Calculated properties

brownmillerite Sr₂In₂O₅ [Ima2, no. 46], positive charge carriers (holes) by HSE06+SOC -> Seebeck coefficient (1e+18 cm⁻³ doping, 900 K) 624 μV/K, Seebeck coefficient (1e+19 cm⁻³ doping, 900 K) 426 μV/K, Seebeck coefficient (1e+20 cm⁻³ doping, 900 K) 228 μV/K, Seebeck coefficient (1e+21 cm⁻³ doping, 900 K) 51 μV/K
ordered SrSe₀.₅S₀.₅ [R-3m, no. 166], positive charge carriers (holes) by r2SCAN+SOC -> Seebeck coefficient (1e+18 cm⁻³ doping, 900 K) 685 μV/K, Seebeck coefficient (1e+19 cm⁻³ doping, 900 K) 487 μV/K, Seebeck coefficient (1e+20 cm⁻³ doping, 900 K) 295 μV/K, Seebeck coefficient (1e+21 cm⁻³ doping, 900 K) 139 μV/K
PbTi2O6 [C2/m], holes by r2SCAN+SOC (remark: The undoped crystal's own electrons and holes change the coefficient by 10 μV/K or more up to 10¹⁸ per cm³ at 900 K, and the second set's often at heavier doping and lower temperature too. Those values hang on the gap, and on giving electrons and holes the same relaxation time. r2SCAN usually makes a gap too narrow. HSE06 gives these bands a gap of 2.24 eV) -> Seebeck coefficient (1e+18 cm⁻³ doping, 900 K) 828 μV/K, Seebeck coefficient (1e+19 cm⁻³ doping, 900 K) 647 μV/K, Seebeck coefficient (1e+20 cm⁻³ doping, 900 K) 449 μV/K, Seebeck coefficient (1e+21 cm⁻³ doping, 900 K) 254 μV/K
KBiSe₂ [R-3m, no. 166], positive charge carriers (holes) by HSE06+SOC -> Seebeck coefficient (1e+18 cm⁻³ doping, 900 K) 641 μV/K, Seebeck coefficient (1e+19 cm⁻³ doping, 900 K) 632 μV/K, Seebeck coefficient (1e+20 cm⁻³ doping, 900 K) 435 μV/K, Seebeck coefficient (1e+21 cm⁻³ doping, 900 K) 235 μV/K
β-tellurium dioxide, positive charge carriers (holes) by r2SCAN+SOC -> Seebeck coefficient (1e+18 cm⁻³ doping, 900 K) 751 μV/K, Seebeck coefficient (1e+19 cm⁻³ doping, 900 K) 553 μV/K, Seebeck coefficient (1e+20 cm⁻³ doping, 900 K) 358 μV/K, Seebeck coefficient (1e+21 cm⁻³ doping, 900 K) 183 μV/K
Sc3RhC4 [C2/m], electrons by r2SCAN+SOC (remark: The undoped crystal's own electrons and holes change the coefficient by 10 μV/K or more up to 10²¹ per cm³ at 300 K, up to 10²¹ at 600 K and up to 10²¹ at 900 K, and the second set's often at heavier doping and lower temperature too. Those values, of which some even have their sign reversed, hang on the overlap, and on giving electrons and holes the same relaxation time. r2SCAN can close a real gap) -> Seebeck coefficient (1e+18 cm⁻³ doping, 900 K) 20 μV/K, Seebeck coefficient (1e+19 cm⁻³ doping, 900 K) 20 μV/K, Seebeck coefficient (1e+20 cm⁻³ doping, 900 K) 18 μV/K, Seebeck coefficient (1e+21 cm⁻³ doping, 900 K) -1 μV/K
BiP5 [P21/m], holes by r2SCAN+SOC (remark: The undoped crystal's own electrons and holes change the coefficient by 10 μV/K or more up to 10²⁰ per cm³ at 300 K, up to 10²⁰ at 600 K and up to 10²⁰ at 900 K, and the second set's often at heavier doping and lower temperature too. Those values, of which some even have their sign reversed, hang on the overlap, and on giving electrons and holes the same relaxation time. r2SCAN can close a real gap. HSE06 gives these bands no gap) -> Seebeck coefficient (1e+18 cm⁻³ doping, 900 K) -3 μV/K, Seebeck coefficient (1e+19 cm⁻³ doping, 900 K) -2 μV/K, Seebeck coefficient (1e+20 cm⁻³ doping, 900 K) 14 μV/K, Seebeck coefficient (1e+21 cm⁻³ doping, 900 K) 53 μV/K
BaBi₂O₆ [Fddd, no. 70], positive charge carriers (holes) by r2SCAN+SOC -> Seebeck coefficient (1e+18 cm⁻³ doping, 900 K) 825 μV/K, Seebeck coefficient (1e+19 cm⁻³ doping, 900 K) 628 μV/K, Seebeck coefficient (1e+20 cm⁻³ doping, 900 K) 431 μV/K, Seebeck coefficient (1e+21 cm⁻³ doping, 900 K) 243 μV/K
BaSn₃Te₄ [Cmmm, no. 65], positive charge carriers (holes) by r2SCAN+SOC (remark: The undoped crystal's own electrons and holes change the coefficient by 10 μV/K or more up to 10¹⁸ per cm³ at 600 K and up to 10¹⁹ at 900 K, and the second set's often at heavier doping and lower temperature too. Those values, of which some even have their sign reversed, hang on the gap, and on giving electrons and holes the same relaxation time. r2SCAN usually makes a gap too narrow. HSE06 gives these bands a gap of 0.41 eV) -> Seebeck coefficient (1e+18 cm⁻³ doping, 900 K) -3 μV/K, Seebeck coefficient (1e+19 cm⁻³ doping, 900 K) 259 μV/K, Seebeck coefficient (1e+20 cm⁻³ doping, 900 K) 242 μV/K, Seebeck coefficient (1e+21 cm⁻³ doping, 900 K) 117 μV/K
MgZnSi2As4 [I-4], holes by r2SCAN+SOC -> Seebeck coefficient (1e+18 cm⁻³ doping, 900 K) 669 μV/K, Seebeck coefficient (1e+19 cm⁻³ doping, 900 K) 472 μV/K, Seebeck coefficient (1e+20 cm⁻³ doping, 900 K) 286 μV/K, Seebeck coefficient (1e+21 cm⁻³ doping, 900 K) 136 μV/K
4H-zinc sulfide, n-type conduction by HSE06+SOC -> Seebeck coefficient (1e+20 cm⁻³ doping, 900 K) -91 μV/K
erbium arsenide [Fm-3m, no. 225], positive charge carriers (holes) by r2SCAN+SOC (remark: The undoped crystal's own electrons and holes change the coefficient by 10 μV/K or more up to 10²⁰ per cm³ at 300 K, up to 10²¹ at 600 K and up to 10²¹ at 900 K, and the second set's often at heavier doping and lower temperature too. Those values, of which some even have their sign reversed, hang on the overlap, and on giving electrons and holes the same relaxation time. r2SCAN can close a real gap. In the DFT code and without spin-orbit coupling, HSE06 gives these bands no gap) -> Seebeck coefficient (1e+18 cm⁻³ doping, 900 K) -19 μV/K, Seebeck coefficient (1e+19 cm⁻³ doping, 900 K) -19 μV/K, Seebeck coefficient (1e+20 cm⁻³ doping, 900 K) -15 μV/K, Seebeck coefficient (1e+21 cm⁻³ doping, 900 K) 27 μV/K
chalcopyrite ZnSnP2 [I-42d], electrons by r2SCAN+SOC -> Seebeck coefficient (1e+18 cm⁻³ doping, 900 K) -604 μV/K, Seebeck coefficient (1e+19 cm⁻³ doping, 900 K) -417 μV/K, Seebeck coefficient (1e+20 cm⁻³ doping, 900 K) -265 μV/K, Seebeck coefficient (1e+21 cm⁻³ doping, 900 K) -135 μV/K
silver gallium oxide [Pna2₁, no. 33], n-type conduction by HSE06+SOC -> Seebeck coefficient (1e+18 cm⁻³ doping, 900 K) -476 μV/K, Seebeck coefficient (1e+19 cm⁻³ doping, 900 K) -282 μV/K, Seebeck coefficient (1e+20 cm⁻³ doping, 900 K) -114 μV/K
In₂AlF₉ [P321, no. 150], positive charge carriers (holes) by r2SCAN+SOC -> Seebeck coefficient (1e+18 cm⁻³ doping, 900 K) 885 μV/K, Seebeck coefficient (1e+19 cm⁻³ doping, 900 K) 686 μV/K, Seebeck coefficient (1e+20 cm⁻³ doping, 900 K) 488 μV/K, Seebeck coefficient (1e+21 cm⁻³ doping, 900 K) 289 μV/K
barium zinc niobate [P-3m1, no. 164], positive charge carriers (holes) by r2SCAN+SOC -> Seebeck coefficient (1e+18 cm⁻³ doping, 900 K) 876 μV/K, Seebeck coefficient (1e+19 cm⁻³ doping, 900 K) 678 μV/K, Seebeck coefficient (1e+20 cm⁻³ doping, 900 K) 479 μV/K, Seebeck coefficient (1e+21 cm⁻³ doping, 900 K) 282 μV/K
orthorhombic silver sulfate, positive charge carriers (holes) by HSE06+SOC -> Seebeck coefficient (1e+18 cm⁻³ doping, 900 K) 803 μV/K, Seebeck coefficient (1e+19 cm⁻³ doping, 900 K) 605 μV/K, Seebeck coefficient (1e+20 cm⁻³ doping, 900 K) 406 μV/K, Seebeck coefficient (1e+21 cm⁻³ doping, 900 K) 210 μV/K
zirconium diphosphide [Pnma, no. 62], positive charge carriers (holes) by HSE06+SOC -> Seebeck coefficient (1e+18 cm⁻³ doping, 900 K) -7 μV/K, Seebeck coefficient (1e+19 cm⁻³ doping, 900 K) -7 μV/K
MgSiP2 [Pna21], electrons by r2SCAN+SOC -> Seebeck coefficient (1e+18 cm⁻³ doping, 900 K) -737 μV/K, Seebeck coefficient (1e+19 cm⁻³ doping, 900 K) -539 μV/K, Seebeck coefficient (1e+20 cm⁻³ doping, 900 K) -342 μV/K, Seebeck coefficient (1e+21 cm⁻³ doping, 900 K) -150 μV/K
kotoite-type magnesium orthoborate, positive charge carriers (holes) by r2SCAN+SOC -> Seebeck coefficient (1e+18 cm⁻³ doping, 900 K) 885 μV/K, Seebeck coefficient (1e+19 cm⁻³ doping, 900 K) 687 μV/K, Seebeck coefficient (1e+20 cm⁻³ doping, 900 K) 488 μV/K, Seebeck coefficient (1e+21 cm⁻³ doping, 900 K) 290 μV/K
CsHoS₂ [R-3m, no. 166], n-type conduction by r2SCAN+SOC -> Seebeck coefficient (1e+18 cm⁻³ doping, 900 K) -655 μV/K, Seebeck coefficient (1e+19 cm⁻³ doping, 900 K) -457 μV/K, Seebeck coefficient (1e+20 cm⁻³ doping, 900 K) -263 μV/K, Seebeck coefficient (1e+21 cm⁻³ doping, 900 K) -100 μV/K
Zn2(HPO3)2·5H2O [P-1], electrons by HSE06+SOC -> Seebeck coefficient (1e+18 cm⁻³ doping, 900 K) -641 μV/K, Seebeck coefficient (1e+19 cm⁻³ doping, 900 K) -443 μV/K, Seebeck coefficient (1e+20 cm⁻³ doping, 900 K) -249 μV/K, Seebeck coefficient (1e+21 cm⁻³ doping, 900 K) -70 μV/K
BeCdSi₂As₄ [I-4, no. 82], n-type conduction by HSE06+SOC -> Seebeck coefficient (1e+18 cm⁻³ doping, 900 K) -690 μV/K, Seebeck coefficient (1e+19 cm⁻³ doping, 900 K) -492 μV/K, Seebeck coefficient (1e+20 cm⁻³ doping, 900 K) -299 μV/K, Seebeck coefficient (1e+21 cm⁻³ doping, 900 K) -136 μV/K
Sr₂Mg(BO₃)₂ [C2/m, no. 12], positive charge carriers (holes) by r2SCAN+SOC -> Seebeck coefficient (1e+18 cm⁻³ doping, 900 K) 779 μV/K, Seebeck coefficient (1e+19 cm⁻³ doping, 900 K) 581 μV/K, Seebeck coefficient (1e+20 cm⁻³ doping, 900 K) 383 μV/K, Seebeck coefficient (1e+21 cm⁻³ doping, 900 K) 189 μV/K